Computed values

Task: estimate the r2SCAN meta-GGA result for Sr2Rh5Ge4 (space group Fmmm).
Answer: width of the energy range where the principal components of Re ε differ in sign 0.00 eV and average interband dielectric loss factor ε″ over the 800–2500 nm band 29

Task: estimate the r2SCAN+rVV10 result for C7H4CuN4O3 (space group P-1).
Answer: convex hull distance ΔE_hull 337 meV atom⁻¹, cohesive energy per atom 5.15 eV/atom and crystallographic density Dx 2.11 g/cm³